DFT results

Hg₅S₄Se [R3m] was studied in DFT-PBEsol, where its unit cell volume (hexagonal axes) equals 780.8 Å³ and its number of formula units Z equals 3.
Ga3AlAs2P2 [Cmm2] was studied in MS1, where its cell volume V equals 349.5 Å³, its number of formula units Z equals 2 and its volume per atom equals 21.84 Å³.
NaCdBSe₃ [P1̄] was studied in r²SCANh, where its unit cell volume (Z = 2) equals 297.4 Å³.
Within DFT-PBEsol, BaZnSnSi₂ [I4̄m2] is found to have a conventional cell volume (Z = 2) of 227.4 Å³.
indium phosphide [P4₂/mnm] was studied in PET-OMAD-S (machine-learned potential), where its volume of the unit cell (8 atoms) equals 214.5 Å³.
Within DFT-r2SCAN, RaSnO₃ [Pm3̄m] is found to have a unit-cell volume of 73.05 Å³ and a number of atoms in the cell of 5.
Within DFT-r2SCAN, Y₂Pd₃AgSi₄ [P4̄m2] is found to have a volume of the unit cell (Z = 1) of 174.0 Å³ and a volume per atom of 17.40 Å³.
Within DFT-r2SCAN, Cu₂W₄O₁₁Te₂ [I4/mmm] is found to have a cell volume of 606.9 Å³, a number of formula units Z of 2 and a volume per atom of 15.97 Å³.
NiZr24W7N48 [Cm] was studied in DFT-r2SCAN, where its unit cell volume equals 1987 Å³ and its number of formula units Z equals 2.
LaAu [Cmcm] was studied in PET-OMat-S (machine-learned potential), where its conventional cell volume equals 223.5 Å³ and its number of atoms in the cell equals 8.
Ti₃Zn₂Si [P4/mmm] was studied in SOGGA, where its cell volume (6 atoms) equals 86.59 Å³.
Zn₆HfO₈ [Fm3̄m] was studied in DFT-r2SCAN, where its unit cell volume equals 641.2 Å³ and its number of atoms in the cell equals 60.